Calculated properties

r2SCAN gives Pt9InSb2 in P4/mmm a platinum 5d occupation number per atom of 9.1, an occupied Pt 5d band centre relative to E<sub>F</sub> of -3.66 eV, an indium 5s occupation number per atom of 1.2, an occupied In 5s band centre relative to E<sub>F</sub> of -6.95 eV, an indium 5p occupation number per atom of 2.0 and an occupied In 5p band centre relative to E<sub>F</sub> of -5.20 eV.
r2SCAN gives half-Heusler YAuSn an yttrium 4d occupation number per atom of 2.1, a barycentre of the filled part of the Y 4d band referenced to the valence band edge E<sub>v</sub> of -2.82 eV, a gold 5d occupation number per atom of 9.5, a barycentre of the filled part of the Au 5d band referenced to the valence band edge E<sub>v</sub> of -5.54 eV, a tin 5s occupation number per atom of 1.4 and a barycentre of the filled part of the Sn 5s band referenced to the valence band edge E<sub>v</sub> of -7.72 eV.